Simulation summary

formula, space group, theory, "optical dielectric constant (real part, 633 nm)", ε_2 at 633 nm
Zr2CuAs, P2_1/m, DFT-r2SCAN, 7.2, 13
Ti3CO, C2/c, DFT-r2SCAN, -2.8, 21
Mg3PdCu2, P-3m1, DFT-r2SCAN, -13, 12
RhPdCuGe, F-43m, DFT-r2SCAN, -0.27, 16
ZrTiCS, P6_3mc, DFT-r2SCAN, 1.1, 11
Sr2Rh4Ga3Sn, P-4m2, DFT-r2SCAN, -5.8, 17
AgAu2GeTe4, I-42m, r2SCAN+rVV10, 4.4, 5.3
ordered Hf0.25Ti0.75Mn, P4/mmm, DFT-r2SCAN, 2.1, 10